Simulation summary

Be2AsI (I-42d) / r2SCAN+rVV10 / cell volume V (16 atoms) 332.0 Å³
Li4C2H3 (P-6m2) / DFT (r2SCAN) / cell volume V (9 atoms) 63.27 Å³
Ni3(PO4)2 (Cmce) / r2SCAN+U / cell volume V (Z = 4) 502.8 Å³
Zn5S3Se2 (R3m) / DFT (PBEsol) / cell volume V (hexagonal axes) 614.2 Å³ / number of formula units Z 3
OsIrSe4 (P2/m) / rVV10 / cell volume V (Z = 1) 127.3 Å³
2H-MoS2 (P63/mmc) / r2SCAN+rVV10 / cell volume V 108.4 Å³ / number of atoms in the cell 6
TlCrGeS4 (Pm) / DFT (r2SCAN) / cell volume V 162.2 Å³ / number of atoms in the cell 7
Y16Al15VO48 (P-1) / r2SCAN0 / cell volume V (Z = 1) 805.6 Å³
BaAlS2F (P4/mmm) / PET-MAD-S 1.6 (machine-learned potential) / cell volume V 95.14 Å³ / number of atoms in the cell 5 / volume per atom 19.03 Å³
SbGaTe3 (P21/m) / rVV10 / cell volume V 342.9 Å³ / number of atoms in the cell 10
MoNi2Si2 (P4/mbm) / DFT (PBEsol) / cell volume V (10 atoms) 117.8 Å³
HgZrPd (P4/nmm) / DFT (PBEsol) / cell volume V (Z = 2) 113.9 Å³
Co2Cr3O12 (C222) / r2SCAN+U / cell volume V (34 atoms) 508.6 Å³
GaVSe4 (Pnc2) / PET-OMat-S (machine-learned potential) / cell volume V (Z = 2) 256.7 Å³ / volume per atom 21.39 Å³
Mg2CdZnTe4 (I-4) / DFT (LDA) / cell volume V (16 atoms) 506.8 Å³
PbIn15O24 (P1) / hybrid DFT (HSE06) / cell volume V (80 atoms) 1058 Å³ / volume per atom 13.22 Å³
Zn6Se4TeS (C222) / Stillinger-Weber (force field) / cell volume V 559.0 Å³ / number of formula units Z 2 / volume per atom 23.29 Å³
cubic GaAs / LAK / cell volume V (Z = 4) 191.0 Å³ / volume per atom 23.88 Å³
RhNiAs (P4/nmm) / PET-OMat-S (machine-learned potential) / cell volume V 80.17 Å³ / number of formula units Z 2
Li3As (P63/mmc) / r2SCANh / cell volume V 127.1 Å³ / number of atoms in the cell 8 / volume per atom 15.89 Å³
SrSn5 (P6/mmm) / MACE-MPA-0 (machine-learned potential) / cell volume V 173.9 Å³ / number of formula units Z 1
Ca2AuAg (P4/mmm) / DFT (r2SCAN) / cell volume V (Z = 1) 96.73 Å³ / volume per atom 24.18 Å³
In (P63/mmc) / DFT (LDA) / cell volume V 99.40 Å³ / number of atoms in the cell 4
MgNi2Al (P4/mmm) / DFT (r2SCAN) / cell volume V (4 atoms) 50.94 Å³ / volume per atom 12.73 Å³
CsLiCl2 (P4/nmm) / DFT (r2SCAN) / cell volume V (8 atoms) 228.2 Å³
Ge2N2O (Cmc21) / DFT (PBEsol) / cell volume V (Z = 4) 277.2 Å³
AgCd2GaS4 (I-42m) / hybrid DFT (HSE06) / cell volume V 378.1 Å³ / number of formula units Z 2
TiSe (Pnma) / DFT (r2SCAN) / cell volume V (8 atoms) 140.6 Å³
KScTe2 (P63/mmc) / DFT (PBEsol) / cell volume V (Z = 2) 251.3 Å³ / volume per atom 31.42 Å³
Mg2LaPd2 (I4/mmm) / r2SCAN+SOC / cell volume V (Z = 2) 214.8 Å³
Sr3Fe2O5Br2 (I4/mmm) / r2SCAN+U+rVV10 / cell volume V (24 atoms) 396.7 Å³
PbCdSn2Se4 (C2/m) / r2SCAN+rVV10 / cell volume V 423.3 Å³ / number of formula units Z 2